DFT results

Q: What does HSE06+SOC give for Sr5Sn3 in I4/mcm?
A: The a-axis electrical conductivity per relaxation time σ/τ of the undoped material at room temperature is 4.9 ×10¹⁸ per Ω m s, the a-axis electrical conductivity per relaxation time σ/τ of the undoped material at 600 K is 9.2 ×10¹⁸ per Ω m s, the a-axis electrical conductivity per relaxation time σ/τ of the undoped material at 900 K is 15 ×10¹⁸ per Ω m s and the intrinsic electrical conductivity in the c direction divided by the relaxation time at room temperature is 6.7 ×10¹⁸ per Ω m s.

Task: estimate the r²SCAN+SOC result for Zn2GeSiAs4 in I-42m (remark: The undoped crystal's own electrons and holes change the coefficient by 10 μV/K or more up to 10¹⁹ per cm³ at 300 K, up to 10²⁰ at 600 K and up to 10²⁰ at 900 K, and the second set's often at heavier doping and lower temperature too. Those values, of which some even have their sign reversed, hang on the overlap, and on giving electrons and holes the same relaxation time. r2SCAN can close a real gap. HSE06 gives these bands a gap of 0.35 eV).
Answer: a-axis electrical conductivity per relaxation time σ/τ of the undoped material at room temperature 1.2 ×10¹⁸ per Ω m s, a-axis electrical conductivity per relaxation time σ/τ of the undoped material at 600 K 3.6 ×10¹⁸ per Ω m s, a-axis electrical conductivity per relaxation time σ/τ of the undoped material at 900 K 7.2 ×10¹⁸ per Ω m s, intrinsic electrical conductivity in the c direction divided by the relaxation time at room temperature 0.78 ×10¹⁸ per Ω m s, intrinsic electrical conductivity in the c direction divided by the relaxation time at 600 K 2.4 ×10¹⁸ per Ω m s and intrinsic electrical conductivity in the c direction divided by the relaxation time at 900 K 4.7 ×10¹⁸ per Ω m s